Simulation summary

ZrPtGa in P6₃/mmc (under uniaxial strain of +1.5% in the [112̄0] direction) was studied in r²SCAN+SOC, where its theoretical energy gap equals 0.0 eV. Ti₅AlSb₂ in I4/mcm was studied in DFT (r2SCAN), where its theoretical energy gap equals 0.0 eV.